| crystal | space group | case | method | average frequency-normalised phonon broadening at 300 K from Boltzmann transport in r2SCAN with a modified mass for one element [%] | relative coherence contribution to the lattice thermal conductivity at 300 K (BTE, r2SCAN, one element's mass changed) [%] | r2SCAN BTE 4ph share of heat-carrying phonon scattering at T = 300 K with mass substitution on one element [%] | mean free path above which phonons carry half of the heat at 300 K (Boltzmann transport equation, r²SCAN, altered mass for one element) [nm] |
|---|---|---|---|---|---|---|---|
| SrMgCoN2 | C2/m, monoclinic | temperature: 300, mass of: Mg, mass: 40.1 | Boltzmann equation in r2SCAN, with Mg's mass set to 40.1 | 1.77 | 1.71 | 4.9 | 49.4 |